{"formula": "Hf3TiO8 (hafnium titanium oxide)", "sg": "No. 121", "case": "neutral O vacancy defect, Wyckoff 8i, x = 0.22, y = 0.22, z = 0.41, oxygen-rich growth", "xc": "r2SCAN meta-GGA", "unrelaxed formation energy E_f [eV]": 6.32, "total moment difference (final − initial) [Bohr magnetons]": 0.0}
{"formula": "Cl3La4NS3", "sg": "No. 186", "case": "neutral Cl vacancy defect, Cl-rich chemical potentials", "xc": "r2SCAN meta-GGA", "unrelaxed formation energy E_f [eV]": 4.47, "total moment difference (final − initial) [Bohr magnetons]": 1}
{"formula": "orthorhombic palladium diselenide", "case": "neutral Se vacancy defect, Se-rich chemical potentials", "xc": "r2SCAN+rVV10", "unrelaxed formation energy E_f [eV]": 2.48, "total moment difference (final − initial) [Bohr magnetons]": 0.0}
{"formula": "M'-yttrium tantalate", "case": "neutral O vacancy defect, Wyckoff site 4g, x = 0.27, y = 0.44, z = 0.99, oxygen-rich environment", "xc": "r2SCAN meta-GGA", "unrelaxed formation energy E_f [eV]": 6.45, "total moment difference (final − initial) [Bohr magnetons]": 0.0}
{"formula": "Co3ZnC (cobalt zinc carbide)", "sg": "No. 221", "case": "neutral C vacancy defect, C-rich chemical potentials", "xc": "r2SCAN meta-GGA", "unrelaxed formation energy E_f [eV]": 0.25, "total moment difference (final − initial) [Bohr magnetons]": 4.2}
{"formula": "AgInSSe", "sg": "No. 9", "case": "neutral Ag vacancy defect, Ag-rich chemical potentials", "xc": "r2SCAN+rVV10", "unrelaxed formation energy E_f [eV]": 1.14}
{"formula": "Cu3MgFe2O8 (copper magnesium iron oxide)", "sg": "No. 166", "case": "neutral Mg vacancy defect, Mg-rich chemical potentials", "xc": "r2SCAN+U", "unrelaxed formation energy E_f [eV]": 7.81, "total moment difference (final − initial) [Bohr magnetons]": -2}
{"formula": "Ba2YAg5S6", "sg": "C2/m", "case": "neutral S vacancy, site 4i at 0.16 0 0.1, S-rich", "xc": "r2SCAN meta-GGA", "unrelaxed formation energy E_f [eV]": 2.85, "total moment difference (final − initial) [Bohr magnetons]": 0.0}
{"formula": "Gd3CuO6 (gadolinium copper oxide)", "sg": "No. 2", "case": "neutral O vacancy defect, Wyckoff 2i, x = 0.49, y = 0.74, z = 0.98, oxygen-rich growth", "xc": "r2SCAN meta-GGA", "unrelaxed formation energy E_f [eV]": 4.88, "total moment difference (final − initial) [Bohr magnetons]": 2}
{"formula": "trinickel boride (Ni3B)", "sg": "No. 62", "case": "neutral Ni vacancy defect, Wyckoff 8d, x = 0.18, y = 0.06, z = 0.66, nickel-rich growth", "xc": "r2SCAN meta-GGA", "unrelaxed formation energy E_f [eV]": 1.72, "total moment difference (final − initial) [Bohr magnetons]": 0.0}
{"formula": "Ca3Pd intermetallic", "sg": "No. 62", "case": "neutral Ca vacancy defect, Wyckoff 8d, x = 0.17, y = 0.07, z = 0.67, calcium-rich growth", "xc": "r2SCAN meta-GGA", "unrelaxed formation energy E_f [eV]": 1.77}
{"formula": "Ca5As3 (calcium arsenide)", "sg": "No. 193", "case": "neutral Ca vacancy defect, 4d (1/3, 2/3, z) with z = 0, Ca-rich chemical potentials", "xc": "r2SCAN+rVV10", "unrelaxed formation energy E_f [eV]": 2.84, "total moment difference (final − initial) [Bohr magnetons]": -1.7}